AgAu5Sn4Sb4 (P-1), at 1 GPa by PET-OMAD-S (machine-learned potential) -> average volume per atom 23.5 A^3/atom